Computed values

* Cs3CoF5 (space group I4/mcm): r²SCAN+U volume of the conventional unit cell 803.9 Å³, number of formula units Z 4
* Sr2ScMoO6 (space group C2/m): r²SCAN+U volume of the conventional unit cell 258.4 Å³, number of atoms in the cell 20
* Sr4GeS5 (space group I4/mmm): DFT-r2SCAN volume of the conventional unit cell 525.3 Å³, number of atoms in the cell 20, volume per atom 26.26 Å³
* Al5P4As (space group Imm2): DFT-PBEsol volume of the conventional unit cell 418.2 Å³, number of formula units Z 2, volume per atom 20.91 Å³
* La4PdCu (space group P4/mcc): DFT-r2SCAN volume of the conventional unit cell (12 atoms) 349.4 Å³
* TaRuRhCu (space group P4mm): WC volume of the conventional unit cell (4 atoms) 56.33 Å³
* La2GdSb3 (space group P-3m1): r²SCAN+rVV10 volume of the conventional unit cell 199.7 Å³, number of formula units Z 1
* K2PdF6 (potassium hexafluoropalladate(IV)) (space group Fm-3m): DFT-HSE06 volume of the conventional unit cell (36 atoms) 585.1 Å³
* ordered Sb2AsTe1.5Se0.5 (space group Cm): r²SCAN+D3(BJ) volume of the conventional unit cell 588.6 Å³, number of atoms in the cell 20
* Li2YLuS4 (space group I-4m2): DFT (LDA) volume of the conventional unit cell 299.5 Å³, number of atoms in the cell 16
* In7P4As3 (space group R3m): GFN1-xTB (tight binding) volume of the conventional unit cell (hexagonal axes, Z = 3) 1140 Å³
* NiSi (space group C2/m): DFT-r2SCAN volume of the conventional unit cell (Z = 4) 95.71 Å³